Computed values

Sc5Ge4 [C2/m]
functional: r²SCAN
bulk modulus: 90 GPa

Co₃Cu₂Ni [C2/m, No. 12], keeping the Co₃Cu₂Al lattice
functional: SOGGA11
net magnetic moment: 0.88 μB per atom

SrLa₄As₅ [Immm, No. 71]
functional: r²SCAN+rVV10
computed band gap: 0.00 eV

Rb₂MgHf₂Se₆ [C2/m, No. 12]
functional: r²SCAN+rVV10
electron mass (along a): 0.53 m_e
electron mass (along b): 0.61 m_e
electron mass (normal to the ab plane): 2.5 m_e

BaLa₁₄Y [Amm2, No. 38]
functional: r²SCAN
states at the Fermi level per eV per atom of its element (Ba 5d): 0.70
states at the Fermi level per eV per atom of its element (La 5d): 0.80
states at the Fermi level per eV per atom of its element (La 4f): 0.094
states at the Fermi level per eV per atom of its element (Y 4d): 0.87

Cr₄OF₁₁ [C2, No. 5]
functional: r²SCAN+U
shear modulus: 50.9 GPa
Young's modulus: 114 GPa
Poisson ratio: 0.12
density: 3.93 g/cm³
hydrostatic bulk modulus: 45.1 GPa
universal anisotropy index: 2.7

SrW₂O₆ [C2/m, No. 12]
functional: r²SCAN+U
vibrational free energy (50 K): 66 meV/atom
vibrational free energy (100 K): 64 meV/atom
vibrational free energy (200 K): 52 meV/atom
vibrational free energy (298 K): 34 meV/atom
vibrational free energy (600 K): -60 meV/atom
vibrational free energy (1000 K): -238 meV/atom

Ac₂NiMnO₆ [C2/m, No. 12]
functional: r²SCAN
mean spins with what they induce (Ni): 1.79 μB
mean spins with what they induce (Mn): 3.19 μB